First-principles data

| crystal | space group | method | states at the Fermi level [per eV per atom] |
|---|---|---|---|
| SrNiAu11 | C2/m | r2SCAN | 0.32 |
| Mn5ZrP3 | P2_1/m | r2SCAN | 0.45 |
| Sn2Cu5Ti | P4/mmm | r2SCAN | 0.32 |
| AuPd2V | Cmcm | r2SCAN | 0.69 |
| RuCoSi | P4/nmm | r2SCAN | 0.69 |
| ThAl3 | P63/mmc | r2SCAN | 0.55 |
| RhWNb6 | I4/mmm | r2SCAN | 0.65 |
| Fe5Mn2Cr | I4/mmm | r2SCAN | 0.78 |